First-principles data

Cs6InAs3 [P21/m] by r2SCAN+rVV10 → formation energy -0.61 eV atom⁻¹
Y$_6$CoAs$_2$ [Imm2, no. 44] by DFT (r2SCAN) → formation energy -0.75 eV atom⁻¹